DFT results

Task: estimate the r²SCAN result for ordered Ca3In0.5Ga0.5 [No. 139].
Answer: states at the Fermi level per eV per atom of its element (Ca 3d) 0.61, states at the Fermi level per eV per atom of its element (In 5s) 0.050, states at the Fermi level per eV per atom of its element (In 5p) 0.58, states at the Fermi level per eV per atom of its element (Ga 4s) 0.044 and states at the Fermi level per eV per atom of its element (Ga 4p) 0.68

Q: What does r²SCAN+rVV10 give for Pd3Ta4Se16 [No. 12]?
A: The states at the Fermi level per eV per atom of its element (Pd 4d) is 0.29, the states at the Fermi level per eV per atom of its element (Ta 5d) is 0.29 and the states at the Fermi level per eV per atom of its element (Se 4p) is 0.17.

Q: What does r²SCAN give for MgTa2Rh3 [P4/mmm]?
A: The states at the Fermi level per eV per atom of its element (Ta 5d) is 1.16 and the states at the Fermi level per eV per atom of its element (Rh 4d) is 0.47.

Q: What does r²SCAN give for IrNi3Ca2Ge4 [No. 115]?
A: The states at the Fermi level per eV per atom of its element (Ca 3d) is 0.28, the states at the Fermi level per eV per atom of its element (Ni 3d) is 0.41, the states at the Fermi level per eV per atom of its element (Ir 5d) is 0.45, the states at the Fermi level per eV per atom of its element (Ge 4s) is 0.022 and the states at the Fermi level per eV per atom of its element (Ge 4p) is 0.31.

Task: estimate the r²SCAN result for CmIr2 [Fd-3m].
Answer: states at the Fermi level per eV per atom of its element (Cm 6d) 0.24, states at the Fermi level per eV per atom of its element (Cm 5f) 0.045 and states at the Fermi level per eV per atom of its element (Ir 5d) 0.49

Q: What does r²SCAN give for IrRuTi2 [No. 225]?
A: The states at the Fermi level per eV per atom of its element (Ti 3d) is 1.00, the states at the Fermi level per eV per atom of its element (Ru 4d) is 0.86 and the states at the Fermi level per eV per atom of its element (Ir 5d) is 0.75.

Q: What does r²SCAN give for GaAuSc4C2 [No. 187]?
A: The states at the Fermi level per eV per atom of its element (Sc 3d) is 0.67, the states at the Fermi level per eV per atom of its element (Au 5d) is 0.031, the states at the Fermi level per eV per atom of its element (Ga 4s) is 0.036, the states at the Fermi level per eV per atom of its element (Ga 4p) is 0.37 and the states at the Fermi level per eV per atom of its element (C 2p) is 0.057.

Q: What does r²SCAN+U give for Pu3Br3F5 [P-62m]?
A: The states at the Fermi level per eV per atom of its element (Pu 6d) is 0.028, the states at the Fermi level per eV per atom of its element (Pu 5f) is 3.12, the states at the Fermi level per eV per atom of its element (Br 4p) is 0.034 and the states at the Fermi level per eV per atom of its element (F 2p) is 0.024.

Q: What does r²SCAN give for Pd3Ag3Se8 [No. 166]?
A: The states at the Fermi level per eV per atom of its element (Ag 4d) is 0.32, the states at the Fermi level per eV per atom of its element (Pd 4d) is 0.47 and the states at the Fermi level per eV per atom of its element (Se 4p) is 0.74.

Q: What does r²SCAN give for TaMgN2 [No. 141]?
A: The states at the Fermi level per eV per atom of its element (Ta 5d) is 0.58 and the states at the Fermi level per eV per atom of its element (N 2p) is 0.096.

Q: What does r²SCAN give for BiSc8S4 [I4/m]?
A: The states at the Fermi level per eV per atom of its element (Bi 6s) is 0.014, the states at the Fermi level per eV per atom of its element (Bi 6p) is 0.12, the states at the Fermi level per eV per atom of its element (Sc 3d) is 0.66 and the states at the Fermi level per eV per atom of its element (S 3p) is 0.037.

Q: What does r²SCAN give for ordered Mg1.5Zn4.5Cu [No. 71]?
A: The states at the Fermi level per eV per atom of its element (Cu 3d) is 0.064 and the states at the Fermi level per eV per atom of its element (Zn 3d) is 0.005.

Q: What does r²SCAN give for IrY3Ba [No. 11]?
A: The states at the Fermi level per eV per atom of its element (Ba 5d) is 0.90, the states at the Fermi level per eV per atom of its element (Y 4d) is 0.79 and the states at the Fermi level per eV per atom of its element (Ir 5d) is 0.16.

Task: estimate the r²SCAN result for EuYPb6 [P4/mmm].
Answer: states at the Fermi level per eV per atom of its element (Eu 5d) 0.45, states at the Fermi level per eV per atom of its element (Eu 4f) 0.34, states at the Fermi level per eV per atom of its element (Y 4d) 0.76, states at the Fermi level per eV per atom of its element (Pb 6s) 0.074 and states at the Fermi level per eV per atom of its element (Pb 6p) 0.50

Q: What does r²SCAN give for InSr3 [No. 123]?
A: The states at the Fermi level per eV per atom of its element (Sr 4d) is 0.58, the states at the Fermi level per eV per atom of its element (In 5s) is 0.045 and the states at the Fermi level per eV per atom of its element (In 5p) is 0.61.

Q: What does r²SCAN give for ZrNi2Al5 [I4/mmm]?
A: The states at the Fermi level per eV per atom of its element (Zr 4d) is 0.59, the states at the Fermi level per eV per atom of its element (Ni 3d) is 0.39 and the states at the Fermi level per eV per atom of its element (Al 3p) is 0.14.